Computed values

[r²SCAN+rVV10] Br1 Cr1 O1 (Pmmn): computed minimum direct band gap = 1.56 eV
[HSE06 hybrid DFT] I6 Mg2 Th1 (P3m1): computed minimum direct band gap = 1.35 eV
[HSE06 hybrid DFT] Cd1 Mg2 Sb2 (P3m1): computed minimum direct band gap = 1.18 eV
[r²SCAN+rVV10] Be1 F1 H1 (C2/m): computed minimum direct band gap = 6.11 eV
[HSE06 hybrid DFT] Cu1 S3 Tl1 Zr1 (Cmcm): computed minimum direct band gap = 1.60 eV, ρ_calc = 5.75 g/cm³, energy relative to competing phases = -23 meV atom⁻¹
[HSE06 hybrid DFT] La1 Mg1 Na1 Sb2 (P21/m): computed minimum direct band gap = 1.17 eV
[r²SCAN+rVV10] In6 S1 Se11 Tl6 (C2/m): computed minimum direct band gap = 0.49 eV
[DFT (PBEsol)] KLiMn2O5 (P1): computed minimum direct band gap = 1.49 eV